First-principles data

[r2SCAN] SrRh3 (R-3m): electronic DOS at the Fermi energy = 1.01 per eV per atom
[r2SCAN+rVV10] orthorhombic Y₃ScSb₄ (Cmmm, No. 65): electronic DOS at the Fermi energy = 0.13 per eV per atom
[r2SCAN+U] trigonal CuSbTeO₆ (P3̄1c, No. 163): electronic DOS at the Fermi energy = 0.051 per eV per atom
[r2SCAN] La2ZnP4 (P-4m2): electronic DOS at the Fermi energy = 0.21 per eV per atom
[r2SCAN] cubic Ni₅PdTe₈ (F4̄3m, No. 216): electronic DOS at the Fermi energy = 0.53 per eV per atom
[r2SCAN] orthorhombic MnInHfS₃ (Cmcm, No. 63): electronic DOS at the Fermi energy = 0.29 per eV per atom
[r2SCAN] tetragonal Ca₂CuIn₆Sn₂ (P4/mmm, No. 123): electronic DOS at the Fermi energy = 0.47 per eV per atom
[r2SCAN] monoclinic Sc₆AgIn₅ (P2/m, No. 10): electronic DOS at the Fermi energy = 0.63 per eV per atom
[r2SCAN] orthorhombic Au₂Sb (Cmcm, No. 63): electronic DOS at the Fermi energy = 0.38 per eV per atom
[r2SCAN] tetragonal MgAu₅Zn (P4/mmm, No. 123): electronic DOS at the Fermi energy = 0.29 per eV per atom
[r2SCAN] hexagonal Ba₄Al₃Ge₅ (P6̄m2, No. 187): electronic DOS at the Fermi energy = 0.41 per eV per atom
[r2SCAN] A15 Ti₃Sb: electronic DOS at the Fermi energy = 0.64 per eV per atom
[r2SCAN] orthorhombic MnGeO (Imm2, No. 44): electronic DOS at the Fermi energy = 0.23 per eV per atom
[r2SCAN+rVV10] tetragonal Eu₃Bi₂S₄F₄ (I4/mmm, No. 139): electronic DOS at the Fermi energy = 1.09 per eV per atom
[r2SCAN] orthorhombic Ba₃Pt₂Cu (Pnma, No. 62): electronic DOS at the Fermi energy = 0.58 per eV per atom
[r2SCAN] ScZrPd2 (P4/mmm): electronic DOS at the Fermi energy = 0.82 per eV per atom
[r2SCAN] orthorhombic Sr₃Ag₂Sn (Cmmm, No. 65): electronic DOS at the Fermi energy = 0.34 per eV per atom
[r2SCAN] orthorhombic Sc₂HfAl₃ (Imma, No. 74): electronic DOS at the Fermi energy = 0.66 per eV per atom
[r2SCAN+rVV10] orthorhombic Ba₇Ga₄Sb₉ (Pmmn, No. 59): electronic DOS at the Fermi energy = 0.028 per eV per atom
[r2SCAN] tetragonal Hf₄VFe₅ (P4/mmm, No. 123): electronic DOS at the Fermi energy = 0.50 per eV per atom
[r2SCAN] monoclinic CaRhZn₁₁ (C2/m, No. 12): electronic DOS at the Fermi energy = 0.39 per eV per atom
[r2SCAN] HfTa4Fe5 (P4/mmm): electronic DOS at the Fermi energy = 0.60 per eV per atom
[r2SCAN] monoclinic Y₂Zn₂InAl (Cm, No. 8): electronic DOS at the Fermi energy = 0.47 per eV per atom
[r2SCAN] tetragonal CoAgZn₂ (P4/mmm, No. 123): electronic DOS at the Fermi energy = 0.27 per eV per atom